compound, symmetry, method, result
bcc Fe, Im-3m, r²SCAN, unit cell volume 23.75 Å³; number of atoms in the cell 2
Mg2Cu intermetallic, P63/mmc, EAM (force field), unit cell volume (6 atoms) 115.3 Å³